Calculated properties

Task: estimate the r²SCAN+rVV10 result for monoclinic RhI2Br (space group C2/m).
Answer: electric field gradient Vzz at Rh 1.63 ×10²¹ V/m², Rh quadrupolar asymmetry parameter ηQ 0.57, electric field gradient Vzz at I -66.3 ×10²¹ V/m², I quadrupolar asymmetry parameter ηQ 0.25, magnitude of the I quadrupole coupling constant 1102 MHz and highest NQR transition frequency for I 327 MHz

Task: estimate the r²SCAN result for Sc10C3Bi4 (space group I4/mmm).
Answer: shear modulus G 53.0 GPa, elastic modulus (E) 132 GPa, Poisson ratio (ν) 0.25, calculated density 6.40 g/cc, B 86.8 GPa and elastic anisotropy (universal index) 0.52

Task: estimate the PBEsol+SOC result for monoclinic Ni2Pt5Co2Ru (space group P2/m).
Answer: DOS within ~0.2 eV of EF 1.292 states/eV per atom, largest local spin magnetic moment μ_spin 1.792 μ_B and magnitude of the largest atomic orbital magnetic moment 0.077 μ_B

Task: estimate the r²SCAN result for monoclinic MgAgP2O7 (space group C2).
Answer: mean onsite force constant of the silver atoms 155 N/m, mean onsite force constant of the magnesium atoms 151 N/m, mean onsite force constant of the phosphorus atoms 969 N/m and mean onsite force constant of the oxygen atoms 357 N/m

Task: estimate the r²SCAN result for tetragonal Zr2Sb (space group I4/mmm).
Answer: ħω_p (intraband, unscreened) 3.65 eV, lowest principal unscreened plasma frequency 2.54 eV, position of the lowest plasmon resonance 17.51 eV, Q_LSP (−ε′/ε″) at 633 nm 0.21, solar energy absorption of an opaque layer 45 % and visible light transmittance of a 10 nm film 33 %

Task: estimate the r²SCAN+rVV10 and r²SCAN result for beta-thorium(IV) chloride.
Answer: αh 4.04, Eb (hole polaron) 126 meV and averaged LO-phonon energy ELO 29 meV

Q: What does r²SCAN give for cubic Ca6Si2NF (space group Fm-3m)?
A: The density-of-states mass of conduction electrons is 0.34 m_0, the electron effective density of states (Nc) at 300 K is 5e+18 per cm³, the energy separation to the next conduction band is 0.00 eV, the effective hole mass is 0.14 m_0, the DOS effective mass m*_DOS (holes) is 0.50 m_0 and the VB effective density of states at 300 K is 9e+18 per cm³.

Q: What does r²SCAN give for Y3Pt2Sn3 (space group Cmcm)?
A: The ħω_p (intraband, unscreened) is 2.70 eV, the lowest principal unscreened plasma frequency is 2.08 eV, the position of the lowest plasmon resonance is 13.76 eV, the solar energy absorption of an opaque layer is 49 %, the visible light transmittance of a 10 nm film is 29 % and the width of the photon-energy range with hyperbolic dispersion is 0.00 eV.